Calculated properties

AlGaMgTe2Se2 (space group C2) by r2SCAN (remark: signs depend on the cell's orientation) → d16 (SHG) 33.1 pm/V, d23 (SHG) -28.5 pm/V, d22 (SHG) 5.09 pm/V, d14 (SHG) 2.17 pm/V